Simulation summary

IrPdNi2Si2 (space group P4mm)
functional: vdW-DF3-opt2
unit cell volume: 74.81 Å³
number of formula units Z: 1
volume per atom: 12.47 Å³

CdSiN2 (space group R3m)
functional: MACE-MPA-0 (machine-learned potential)
unit cell volume (hexagonal axes, Z = 3): 150.9 Å³
volume per atom: 12.57 Å³

BaAu2As2 (space group P21/m)
functional: PET-OMat-S (machine-learned potential)
unit cell volume (10 atoms): 238.1 Å³
volume per atom: 23.81 Å³

CaVB4 (space group P6/mmm)
functional: DFT (PBEsol)
unit cell volume: 57.15 Å³
number of atoms in the cell: 6

MgZrZn (space group P4/nmm)
functional: HSEsol
unit cell volume: 115.9 Å³
number of atoms in the cell: 6

Gd3CuO6 (space group Cmc21)
functional: DFT (r2SCAN)
unit cell volume: 551.2 Å³
number of atoms in the cell: 40
volume per atom: 13.78 Å³

Hg6S2Te3Se (space group P1)
functional: DFT (PBEsol)
unit cell volume: 362.7 Å³
number of atoms in the cell: 12

ZrTa2Al4 (space group I4/mmm)
functional: r²SCAN+SOC
unit cell volume: 243.7 Å³
number of formula units Z: 2

CsAgMgTe2 (space group I-4m2)
functional: DFT (PBEsol)
unit cell volume: 321.6 Å³
number of formula units Z: 2

Mn2V3O8 (space group P63mc)
functional: DFT (r2SCAN)
unit cell volume: 275.1 Å³
number of formula units Z: 2

D022 vanadium trialuminide
functional: vdW-DF2
unit cell volume: 120.9 Å³
number of atoms in the cell: 8
volume per atom: 15.11 Å³

Hf3ZrC2 (space group R-3m)
functional: DFT (r2SCAN)
unit cell volume (hexagonal axes, 36 atoms): 595.8 Å³
volume per atom: 16.55 Å³

La3Ni3Ge2 (space group Cmcm)
functional: DFT (r2SCAN)
unit cell volume (Z = 4): 709.9 Å³
volume per atom: 22.19 Å³

potassium tetracyanopalladate(II) (space group I41/amd)
functional: PBE0
unit cell volume (44 atoms): 858.0 Å³

rutile vanadium dioxide (space group P42/mnm)
functional: PET-OMat-S (machine-learned potential)
remark: doubtful: it relaxed to a cell whose proportions differ from the given one's by over 8%
unit cell volume (6 atoms): 61.82 Å³

CuPtO3 (space group P-1)
functional: r²SCAN+U
unit cell volume: 108.2 Å³
number of atoms in the cell: 10

YCdInO4 (space group R3m)
functional: vdW-DF3-opt1
unit cell volume (hexagonal axes): 316.4 Å³
number of atoms in the cell: 21
volume per atom: 15.07 Å³

Rb5CuAs2 (space group P63/mmc)
functional: r²SCAN+rVV10
unit cell volume (16 atoms): 585.1 Å³

TlBiO3 (space group R-3)
functional: DFT (r2SCAN)
unit cell volume (hexagonal axes): 579.0 Å³
number of formula units Z: 6
volume per atom: 19.30 Å³

MgZnSeTe (space group Pmm2)
functional: LAK
unit cell volume: 114.5 Å³
number of formula units Z: 1
volume per atom: 28.63 Å³

BaSr2Ti3O9 (space group P-3m1)
functional: rigid-ion Morse (force field)
unit cell volume: 184.9 Å³
number of atoms in the cell: 15

ZnCoO2 (space group P3m1)
functional: r²SCAN+U
unit cell volume: 95.20 Å³
number of formula units Z: 2

half-Heusler MgPtSb (space group F-43m)
functional: DFT (r2SCAN)
unit cell volume: 249.2 Å³
number of formula units Z: 4

praseodymium gallate (space group Pnma)
functional: DFT (r2SCAN)
unit cell volume (20 atoms): 234.4 Å³